Calculated properties

When Y2Mn3Sb3O14 [C2/m] is calculated with PBE+U, the total spin moment is 4.00 μB/formula unit.

When AgPtTeO6 [C2/c] is calculated with DFT-r2SCAN, the total spin moment is 0.00 μB/formula unit.